Tungsten in an interstitial position (W_i) in monoclinic zirconium oxide (space group P2_1/c, monoclinic) was studied in hybrid DFT (HSE06) (remark: further charges may be stable), where its transition level above valence band (+3/+2) equals 2.84 eV, its transition level below conduction band (+3/+2) equals 2.41 eV, its transition level above valence band (+2/+1) equals 3.74 eV, its transition level below conduction band (+2/+1) equals 1.51 eV, its transition level above valence band (+1/0) equals 4.23 eV and its transition level below conduction band (+1/0) equals 1.02 eV.